Y2MnPt3Ge4 in P-4m2 / DFT (r2SCAN) / NN Pt–Ge separation: 2.44 Å / NN Mn–Ge separation: 2.56 Å / NN Y–Ge separation: 3.09 Å
Rb2TlTiCl6 in Pmmn / r2SCAN+U+rVV10 / NN Ti–Cl separation: 2.41 Å / NN Tl–Cl separation: 3.04 Å / NN Rb–Cl separation: 3.29 Å